DFT results

Within r2SCAN meta-GGA, Re2WO6 in Pbcn is found to have a conventional cell volume of 380.2 Å³ and a number of atoms in the cell of 36.